First-principles data

Compound  Space group  Theory  Remark  Difference between the lowest direct and fundamental band gaps (E_dir − Eg) in DD-r2SCANH [eV]
Er1 F3 O3 Rb2 Se1  R3m, No. 160  DD-r2SCANH  4f levels left out  0.00
In3 Mg1 P5 Sn1  C2221, No. 20  DD-r2SCANH with spin-orbit coupling  -  0.00